At the r²SCAN level, WV4C4O (space group R-3m) shows a unit cell volume (hexagonal axes) of 280.1 Å³ and a number of formula units Z of 3.